PbBr3 (No. 12) by r2SCAN+rVV10 → unit-cell volume 531.1 Å³, number of atoms in the cell 16, volume per atom 33.20 Å³
V2Mo (No. 69) by DFT (r2SCAN) → unit-cell volume 168.2 Å³, number of formula units Z 4, volume per atom 14.02 Å³
Cd2BaP2 (No. 139) by DFT-PBEsol → unit cell volume (10 atoms) 238.1 Å³, volume per atom 23.81 Å³
Ir2Pt (P-3m1) by DFT (r2SCAN) → unit cell volume (3 atoms) 43.70 Å³, volume per atom 14.57 Å³
CuAl2VN4 (No. 31) by DFT (r2SCAN) → conventional cell volume 172.0 Å³, number of formula units Z 2, volume per atom 10.75 Å³
Ca2Ni3PtP4 (No. 115) by DFT (r2SCAN) → unit cell volume (Z = 1) 149.5 Å³
K3Hg(NO2)4(NO3) (No. 62) by DFT (r2SCAN) → unit cell volume (80 atoms) 1195 Å³
TiPdGe (No. 62) by DFT (r2SCAN) → conventional cell volume (Z = 4) 185.6 Å³
CsRbLi2Br4 (Amm2) by DFT (r2SCAN) → unit-cell volume 530.4 Å³, number of formula units Z 2
Ru2CoPtSi8 (No. 99) by MACE-MPA-0 (machine-learned potential) → unit cell volume 177.4 Å³, number of formula units Z 1
BaCaC2O6 (P21/m) by DFT (r2SCAN) → cell volume V 266.8 Å³, number of formula units Z 2
Bi3Sb3SeS2Te6 (No. 8) by PBE+D3(BJ) → cell volume V (Z = 2) 896.3 Å³
Y2Co6Al3B (No. 187) by DFT (r2SCAN) → unit cell volume (12 atoms) 165.1 Å³, volume per atom 13.76 Å³
BaSnCl4 (No. 123) by r2SCANh → unit cell volume 179.7 Å³, number of atoms in the cell 6
TiRhPdIn (F-43m) by DFT (r2SCAN) → cell volume 255.7 Å³, number of formula units Z 4
W5Al2CN2 (No. 166) by DFT (r2SCAN) → volume of the conventional unit cell (hexagonal axes, Z = 3) 369.5 Å³
YSc3Al4Sn4 (Cm) by SevenNet-0 (machine-learned potential) → unit-cell volume 529.8 Å³, number of atoms in the cell 24
HgZn7Se8 (No. 156) by DFT (r2SCAN) → unit-cell volume 376.0 Å³, number of formula units Z 1, volume per atom 23.50 Å³
K2NaFeO3 (P-1) by DFT (r2SCAN) → volume of the conventional unit cell 222.7 Å³, number of formula units Z 2
Hg8S6TeSe (Pm) by DFT-PBEsol → cell volume 428.9 Å³, number of formula units Z 1
Rb2CoBeH6 (No. 164) by DFT (r2SCAN) → unit cell volume (10 atoms) 126.5 Å³, volume per atom 12.65 Å³
Tl4WO5 (I4) by r2SCAN+U → unit cell volume 364.6 Å³, number of atoms in the cell 20, volume per atom 18.23 Å³
Cu5InF8 (No. 82) by HISS → cell volume 351.0 Å³, number of formula units Z 2
K4Cu3MgF12 (No. 65) by r2SCAN+U → unit cell volume 518.4 Å³, number of formula units Z 2, volume per atom 12.96 Å³
Li3PS4 (No. 215) by DFT (r2SCAN) → unit cell volume (Z = 1) 214.2 Å³
UTc2 (No. 166) by DFT (r2SCAN) → cell volume (hexagonal axes) 320.6 Å³, number of atoms in the cell 18, volume per atom 17.81 Å³
Zn3CdTe4 (P-43m) by DFT-PBEsol → cell volume V (8 atoms) 235.6 Å³
Zr3Re10N20 (Pnnm) by DFT (r2SCAN) → cell volume (66 atoms) 760.3 Å³
TiSb (No. 198) by DFT-PBEsol → cell volume V (8 atoms) 152.4 Å³
ScGaAl6N8 (No. 1) by DFT (LDA) → volume of the conventional unit cell 172.4 Å³, number of formula units Z 1, volume per atom 10.77 Å³
SrSnO3 (No. 63) by rigid-ion Morse (force field) → volume of the conventional unit cell 266.8 Å³, number of atoms in the cell 20
SrAg2In5 (No. 71) by DFT (r2SCAN) → conventional cell volume 402.4 Å³, number of atoms in the cell 16, volume per atom 25.15 Å³